* Pt3AuSn6 (R-3m, no. 166), 119Sn Mössbauer spectrum: r2SCAN meta-GGA mean isomer shift against CaSnO3 or SnO2 2.03 mm/s
* HfPt12Sn3 (P4/mmm, no. 123), 119Sn Mössbauer spectrum: r2SCAN meta-GGA mean isomer shift against CaSnO3 or SnO2 1.42 mm/s
* SrPtSn2 (Cmcm, no. 63), 119Sn Mössbauer spectrum: r2SCAN meta-GGA mean isomer shift against CaSnO3 or SnO2 1.84 mm/s
* BaCuSn2 (Cmmm), 119Sn Mössbauer spectrum: r2SCAN meta-GGA mean isomer shift against CaSnO3 or SnO2 2.09 mm/s
* Sn4GeTe4Se (R3m, no. 160), 119Sn Mössbauer spectrum: r2SCAN+rVV10 mean isomer shift against CaSnO3 or SnO2 3.44 mm/s
* Sr2Ni3PtSn4 (P-4m2), 119Sn Mössbauer spectrum: r2SCAN meta-GGA mean isomer shift against CaSnO3 or SnO2 1.78 mm/s
* CrSnS3 (R-3), 119Sn Mössbauer spectrum: r2SCAN+rVV10 mean isomer shift against CaSnO3 or SnO2 2.54 mm/s
* SrMg6Sn6 (Immm, no. 71), 119Sn Mössbauer spectrum: r2SCAN meta-GGA mean isomer shift against CaSnO3 or SnO2 2.29 mm/s